DFT results

Calculations on monoclinic Sr2YMoO6 [P21/c] with r2SCAN+U yield an elastic constant C44 of 66.6 GPa, an elastic constant C55 of 68.8 GPa, an elastic constant C66 of 90.0 GPa, an elastic constant C15 of -0.8 GPa, an elastic constant C25 of 1.0 GPa and an elastic constant C35 of 5.2 GPa.
Calculations on tetragonal MgLuNS [P4/mmm] with DFT (PBEsol) yield a softest optical mode frequency at q = 0 (negative if unstable) of -220.0 cm^-1.
Calculations on tetragonal Na5PS [P4/mmm] with r2SCAN meta-GGA yield a calculated energy band gap of 1.22 eV.
Calculations on a-Ge0.18Sb0.24S0.58 with r2SCAN with HSE06's shift (remark: a learned potential made the glass; this method failed a lab check: Tauc gap, between like materials) yield a calculated optical gap E_opt from Tauc extrapolation of 1.614 eV.
With HSE06 hybrid DFT, we obtain for a random alloy of Ge0.375Sn0.625S [Pnma] a calculated energy band gap of 1.40 eV.
With r2SCAN+rVV10 with HSE06 band edges, we obtain for P42/mnm MgF2(100) on Pnma LaGaO3(100) a hole barrier from MgF2 into LaGaO3 of -2.41 eV and an electron barrier from LaGaO3 into MgF2 of 1.72 eV.
Calculations on tetragonal Ti2PtCu [P4/mmm] with r2SCAN meta-GGA yield a L* value of 77, a CIE a* of 3, a yellowness (b*) of 5 and a chroma C* of 5.
With r2SCAN meta-GGA, we obtain for rhombohedral Y2Zn16Al [R3m] an unscreened free-electron (Drude) plasma energy of 4.35 eV, a lowest principal unscreened plasma frequency of 4.14 eV, a lowest volume plasmon energy Ep of 12.76 eV, a solar-weighted absorptance of an optically thick sample of 35 %, a luminous transmittance of a 10 nm thick film of 11 % and a hyperbolic bandwidth of 0.00 eV.
Calculations on Zr3C [R-3m] with r2SCAN meta-GGA yield a L* value of 68, a CIE a* of 1, a yellowness (b*) of -6 and a chroma C* of 6.
With r2SCAN meta-GGA, we obtain for hexagonal aluminum (Al) [P63/mmc] (face: (1 0 5)) a Wulff-shape surface energy Σγ_hkl A_hkl/ΣA_hkl of 0.98 J/m^2, an area fraction of the dominant facet family in the Wulff shape of 37 %, a Wulff shape flatness of 1.01, an elongation of the Wulff shape of 1, an equilibrium morphology sphericity of 0.93 and a formation energy ΔEf for a 5 nm crystallite of 0.131 eV/atom. When Al (fcc, Fm-3m) is measured, the mean surface energy is 1.085 J/m² (polycrystal).
Calculations on hexagonal SrAg5 [P6/mmm] (+3% biaxial strain parallel to (11-20)) with DFT (PBEsol) yield a softest optical mode frequency at q = 0 (negative if unstable) of 42.95 cm^-1.
Calculations on rhombohedral HgMn3I8 [R-3m] with r2SCAN+U+rVV10 yield a ⟨V_Bader⟩(Hg) of 22.3 Å³, a ⟨V_Bader⟩(Mn) of 13.7 Å³ and a ⟨V_Bader⟩(I) of 44.0 Å³.
With r2SCAN+rVV10, we obtain for monoclinic Fr2Cd2S3 [C2/m] a Vzz at the Fr nucleus of -21.5 ×10²¹ V/m², a Fr quadrupolar asymmetry parameter ηQ of 0.94, a Vzz at the Cd nucleus of 5.35 ×10²¹ V/m² and a Cd quadrupolar asymmetry parameter ηQ of 0.42.
With HSE06 hybrid DFT, we obtain for monoclinic FrNbOBr4 [C2] a calculated energy band gap of 2.80 eV.
Calculations on trigonal Cs3Tl(SO4)2 [P-3m1] with r2SCAN meta-GGA yield an effective mass of conduction electrons within the a–b plane of 0.66 m_0 and an electron effective mass along c of 0.54 m_0.
Calculations on hexagonal Mg2RhGa3 [P63/mmc] with r2SCAN meta-GGA yield a formation energy per atom of -0.43 eV/atom.